monoclinic Cd2ZnS3 (C2) / PBEsol / unit cell volume (24 atoms) 543.8 Å³ / volume per atom 22.66 Å³
inverse perovskite Ca3SnO / SevenNet-l3i5 (machine-learned potential) / volume of the unit cell (Z = 1) 114.1 Å³ / volume per atom 22.82 Å³
ScCoSi3 (Cmmm) / r2SCAN / cell volume V 301.0 Å³ / number of formula units Z 4
hexagonal tungsten mononitride (P63/mmc) / PBE / conventional cell volume 40.81 Å³ / number of atoms in the cell 4
monoclinic BaMnSbSe4 (C2) / r2SCAN / unit cell volume (Z = 4) 872.8 Å³ / volume per atom 31.17 Å³
cubic niobium(III) nitride (Pm-3m) / MACE-MPA-0 (machine-learned potential) / unit-cell volume 78.32 Å³ / number of formula units Z 3 / volume per atom 13.05 Å³
gamma-GaSe (R3m) / r2SCAN+rVV10 / volume of the unit cell (hexagonal axes, 12 atoms) 294.2 Å³ / volume per atom 24.52 Å³
orthorhombic potassium trihydrogen selenite (Pbcn) / PBE0 / unit cell volume (Z = 4) 687.8 Å³